With r2SCAN+rVV10 and r2SCAN, we obtain for Ca$_{5}$Se$_{4}$S (Immm) a band center of the strongest IR absorption of 197 cm-1, a maximum IR mode intensity of 900 km/mol, an infrared intensity sum of 3304 km/mol and a highest polar longitudinal optical phonon frequency of 302 cm-1. Calculations on Ho$_{2}$O$_{2}$Se (P$\bar{3}$m1) with r2SCAN yield a band center of the strongest IR absorption of 361 cm-1, a maximum IR mode intensity of 1895 km/mol, an infrared intensity sum of 3406 km/mol and a highest polar longitudinal optical phonon frequency of 564 cm-1. With r2SCAN, we obtain for RuSeS (P2$_{1}$3) a band center of the strongest IR absorption of 361 cm-1, a maximum IR mode intensity of 482 km/mol, an infrared intensity sum of 1014 km/mol and a highest polar longitudinal optical phonon frequency of 382 cm-1. Calculations on Lu$_{6}$BaGe$_{7}$O$_{24}$ (P2$_{1}$/m) with r2SCAN yield a band center of the strongest IR absorption of 715 cm-1, a maximum IR mode intensity of 2882 km/mol, an infrared intensity sum of 25340 km/mol and a highest polar longitudinal optical phonon frequency of 964 cm-1. Calculations on SnCrS$_{3}$ (R$\bar{3}$) with r2SCAN+rVV10 and HSE06 yield a band center of the strongest IR absorption of 307 cm-1, a maximum IR mode intensity of 687 km/mol, an infrared intensity sum of 1816 km/mol and a highest polar longitudinal optical phonon frequency of 359 cm-1. Calculations on Ti$_{11}$Ba$_{2}$O$_{24}$ (P1) with r2SCAN yield a band center of the strongest IR absorption of 237 cm-1, a maximum IR mode intensity of 4239 km/mol, an infrared intensity sum of 63863 km/mol and a highest polar longitudinal optical phonon frequency of 877 cm-1. Calculations on AuP$_{2}$O$_{6}$ (C2/c) with r2SCAN and HSE06 yield a band center of the strongest IR absorption of 1038 cm-1, a maximum IR mode intensity of 2319 km/mol, an infrared intensity sum of 7740 km/mol and a highest polar longitudinal optical phonon frequency of 1310 cm-1. With r2SCAN, we obtain for Sc$_{2}$Cu$_{2}$Sr$_{3}$O$_{5}$Se$_{2}$ (I4/mmm) a band center of the strongest IR absorption of 311 cm-1, a maximum IR mode intensity of 3034 km/mol, an infrared intensity sum of 11323 km/mol and a highest polar longitudinal optical phonon frequency of 812 cm-1. With r2SCAN+rVV10 and HSE06, we obtain for MnK$_{6}$S$_{4}$ (P6$_{3}$mc) a band center of the strongest IR absorption of 183 cm-1, a maximum IR mode intensity of 566 km/mol, an infrared intensity sum of 2045 km/mol and a highest polar longitudinal optical phonon frequency of 296 cm-1. With r2SCAN, we obtain for Li$_{2}$BH$_{6}$N (R$\bar{3}$) a band center of the strongest IR absorption of 2418 cm-1, a maximum IR mode intensity of 379 km/mol, an infrared intensity sum of 2831 km/mol and a highest polar longitudinal optical phonon frequency of 3490 cm-1. With r2SCAN+U and HSE06, we obtain for NbFeSr$_{2}$O$_{6}$ (P2$_{1}$/c) a band center of the strongest IR absorption of 213 cm-1, a maximum IR mode intensity of 2675 km/mol, an infrared intensity sum of 14616 km/mol and a highest polar longitudinal optical phonon frequency of 761 cm-1. In the lab, SrSe (Fm-3m) shows a zone-centre LO phonon of 201 cm⁻¹. With r2SCAN+rVV10 and r2SCAN, we obtain for rock salt SrSe a band center of the strongest IR absorption of 140 cm-1, a maximum IR mode intensity of 387 km/mol, an infrared intensity sum of 387 km/mol and a highest polar longitudinal optical phonon frequency of 206 cm-1. With r2SCAN and HSE06, we obtain for GaCuF$_{6}$ (R$\bar{3}$) a band center of the strongest IR absorption of 544 cm-1, a maximum IR mode intensity of 937 km/mol, an infrared intensity sum of 2485 km/mol and a highest polar longitudinal optical phonon frequency of 650 cm-1. Calculations on corundum-type In$_{2}$S$_{3}$ with r2SCAN yield a band center of the strongest IR absorption of 242 cm-1, a maximum IR mode intensity of 1226 km/mol, an infrared intensity sum of 2678 km/mol and a highest polar longitudinal optical phonon frequency of 321 cm-1. With r2SCAN, we obtain for LiB$_{6}$C (Amm2) a band center of the strongest IR absorption of 291 cm-1, a maximum IR mode intensity of 223 km/mol, an infrared intensity sum of 872 km/mol and a highest polar longitudinal optical phonon frequency of 1501 cm-1. With r2SCAN+U and HSE06, we obtain for Al$_{4}$Mn$_{13}$Sb$_{2}$Si$_{2}$O$_{28}$ (C2/m) a band center of the strongest IR absorption of 821 cm-1, a maximum IR mode intensity of 1833 km/mol, an infrared intensity sum of 31024 km/mol and a highest polar longitudinal optical phonon frequency of 971 cm-1. Calculations on Ga$_{2}$BaAs$_{2}$O$_{7}$ (R32) with r2SCAN yield a band center of the strongest IR absorption of 637 cm-1, a maximum IR mode intensity of 2170 km/mol, an infrared intensity sum of 6704 km/mol and a highest polar longitudinal optical phonon frequency of 989 cm-1. Calculations on NbTaO$_{5}$ (Pnma) with r2SCAN yield a band center of the strongest IR absorption of 619 cm-1, a maximum IR mode intensity of 2618 km/mol, an infrared intensity sum of 16573 km/mol and a highest polar longitudinal optical phonon frequency of 1023 cm-1. With r2SCAN, we obtain for BiCuSF2 (Cmcm) a band center of the strongest IR absorption of 102 cm-1, a maximum IR mode intensity of 575 km/mol, an infrared intensity sum of 1723 km/mol and a highest polar longitudinal optical phonon frequency of 453 cm-1. Calculations on SnZn$_{2}$SiN$_{4}$ (Pmn2$_{1}$) with r2SCAN yield a band center of the strongest IR absorption of 766 cm-1, a maximum IR mode intensity of 1318 km/mol, an infrared intensity sum of 7536 km/mol and a highest polar longitudinal optical phonon frequency of 893 cm-1. With r2SCAN+U and HSE06, we obtain for MgFeP4O12 (C2/c) a band center of the strongest IR absorption of 1004 cm-1, a maximum IR mode intensity of 2464 km/mol, an infrared intensity sum of 12827 km/mol and a highest polar longitudinal optical phonon frequency of 1374 cm-1. With r2SCAN and PBEsol, we obtain for Gd2O2Te (I4/mmm) a band center of the strongest IR absorption of 342 cm-1, a maximum IR mode intensity of 2683 km/mol, an infrared intensity sum of 4183 km/mol and a highest polar longitudinal optical phonon frequency of 527 cm-1. Calculations on SnBaTeO$_{6}$ (P$\bar{3}$1c) with r2SCAN yield a band center of the strongest IR absorption of 521 cm-1, a maximum IR mode intensity of 2371 km/mol, an infrared intensity sum of 5268 km/mol and a highest polar longitudinal optical phonon frequency of 692 cm-1. Calculations on V$_{3}$Sr$_{2}$O$_{8}$ (C2/m) with r2SCAN+U and HSE06 yield a band center of the strongest IR absorption of 550 cm-1, a maximum IR mode intensity of 2554 km/mol, an infrared intensity sum of 14373 km/mol and a highest polar longitudinal optical phonon frequency of 838 cm-1. Calculations on K$_{2}$Fe$_{2}$O$_{9}$As$_{2}$ (Pnma) with r2SCAN+U and HSE06 yield a band center of the strongest IR absorption of 722 cm-1, a maximum IR mode intensity of 1576 km/mol, an infrared intensity sum of 9751 km/mol and a highest polar longitudinal optical phonon frequency of 947 cm-1. Calculations on MnMg$_{4}$Se$_{5}$ (Cm) with r2SCAN+rVV10 and HSE06 yield a band center of the strongest IR absorption of 277 cm-1, a maximum IR mode intensity of 710 km/mol, an infrared intensity sum of 2595 km/mol and a highest polar longitudinal optical phonon frequency of 341 cm-1. With r2SCAN+rVV10 and r2SCAN, we obtain for CdSbP (C2) a band center of the strongest IR absorption of 266 cm-1, a maximum IR mode intensity of 179 km/mol, an infrared intensity sum of 543 km/mol and a highest polar longitudinal optical phonon frequency of 421 cm-1. With r2SCAN+U and HSE06, we obtain for CaCo$_{3}$P$_{4}$O$_{14}$ (P2$_{1}$/c) a band center of the strongest IR absorption of 1000 cm-1, a maximum IR mode intensity of 1780 km/mol, an infrared intensity sum of 15081 km/mol and a highest polar longitudinal optical phonon frequency of 1234 cm-1. Calculations on MgBa$_{2}$As$_{2}$ (Ibam) with r2SCAN+rVV10 and r2SCAN yield a band center of the strongest IR absorption of 243 cm-1, a maximum IR mode intensity of 328 km/mol, an infrared intensity sum of 1509 km/mol and a highest polar longitudinal optical phonon frequency of 291 cm-1. Calculations on Ru$_{2}$Er$_{2}$O$_{7}$ (Fd$\bar{3}$m) with PBEsol+U yield a band center of the strongest IR absorption of 586 cm-1, a maximum IR mode intensity of 5108 km/mol, an infrared intensity sum of 11119 km/mol and a highest polar longitudinal optical phonon frequency of 699 cm-1. Calculations on Ca2MoO5 (C2) with r2SCAN yield a band center of the strongest IR absorption of 623 cm-1, a maximum IR mode intensity of 1828 km/mol, an infrared intensity sum of 7278 km/mol and a highest polar longitudinal optical phonon frequency of 869 cm-1. With r2SCAN, we obtain for Ho3CuSiS7 (P63, No. 173) a band center of the strongest IR absorption of 259 cm-1, a maximum IR mode intensity of 1172 km/mol, an infrared intensity sum of 4922 km/mol and a highest polar longitudinal optical phonon frequency of 574 cm-1.